Crystal	Symmetry	Functional	Formation energy [eV/atom]
CsSrI3	R-3c	r²SCAN+rVV10	-1.88